Computed values

Formula	Symmetry	System	Functional	Result	expt.
Sc4Os7Ge6	Im-3m	-	r2SCAN meta-GGA	V/N 15.8 Å3/atom	-
2H-Si	-	+0.5% uniaxial strain along [11-20]	HSE06 hybrid DFT	theoretical Eg (direct) 1.657 eV	unstrained Si (Fd-3m): smallest direct gap 3.4 eV (298 K, at Γ)